According to r2SCAN, Er6Pd2Al (space group Immm, No. 71) (remark: 4f moments left out) has a net magnetic moment of 0.00 μB per formula unit.

At the r2SCAN level, CaPb3W4O16 (space group P-4) shows a magnetic moment of 0.00 μB per formula unit.

At the r²SCAN+rVV10 level, LiSi4Te (space group P-3m1, No. 164) shows a magnetic moment per formula unit of 0.00 μB.

According to r2SCAN, Co5Ni (space group Cmmm, No. 65) has a total spin moment of 10.05 μB per formula unit.

At the r²SCAN+U level, MnFeO2 (space group Fdd2, No. 43) shows a total magnetic moment of 0.00 μB/formula unit.

According to LDA, Sc2PtSi (space group Amm2) has a total spin moment of 0.00 μB per formula unit.

According to r2SCAN, Cr2MnAl (space group Immm, No. 71) has a magnetic moment per formula unit of 0.00 μB.

According to PBEsol, PbCr2O5 (space group P2_1/m, No. 11) (remark: not the ground state) has a total magnetic moment of 0.00 μB per formula unit.

At the RPBE level, NbZrTi2O8 (space group Pmm2, No. 25) (remark: doubtful: the run may have ended in a false, metastable or unconverged electronic or spin state) shows a net moment m per formula unit of 0.39 μ_B.

According to r2SCAN, KGeRuO5 (space group C2/c, No. 15) has a net moment of 0.00 μB/formula unit.

At the r²SCAN+U level, AgCrVO4 (space group P1) shows a total spin moment per formula unit of 0.00 μB.

At the r2SCAN level, Na3IrMn2O6 (space group C2/m, No. 12) (remark: another spin order may be lower) shows a net magnetic moment of 8.00 μB per formula unit.

At the r²SCAN+rVV10 level, BaIn2Sb4 (space group P2_1/c, No. 14) shows a net magnetic moment of 0.00 μB per formula unit.

According to r²SCAN+rVV10, K5AlTe4 (space group Pmmn) has a total spin moment per formula unit of 0.00 μB.

At the r2SCAN level, WNiIrCo (space group Ama2, No. 40) (remark: another spin order may be lower) shows a total magnetic moment of 1.54 μB/formula unit.

At the r2SCAN level, Y2ThCo (space group Pnma, No. 62) (remark: the magnetic order is undecided) shows a net moment m per formula unit of 0.82 μ_B.